## LaMoO4 (C2/c)
DFT-r2SCAN results
largest local moment: 0.44 μ_B
μ_0M_s: 0.00 T
energetic preference for ferromagnetism over the lowest-lying alternative ordering: -2 meV per magnetic atom